First-principles data

Crystal; Case; Method; Cleavage energy [J/m²]
chloromagnesite (MgCl2); 2D form, 2L; PET-OMat-S+D3(BJ) (machine-learned potential); 0.21